Computed values

Ag1 Ga1 Mg2 [R3m] was studied in r2SCAN+SOC, where its conventional cell volume (hexagonal axes) equals 225.8 Å³ and its number of atoms in the cell equals 12.
Ag1 Cl4 Co1 [P2/m] was studied in r2SCAN+U, where its conventional cell volume (Z = 1) equals 142.7 Å³.
Nb2 Pt1 V1 [P4$_{2}$/mmc] was studied in r2SCAN, where its conventional cell volume equals 131.3 Å³ and its number of formula units Z equals 2.
Ga1 Li4 Sr1 [Pmma] was studied in r2SCAN, where its conventional cell volume equals 288.8 Å³, its number of atoms in the cell equals 12 and its volume per atom equals 24.07 Å³.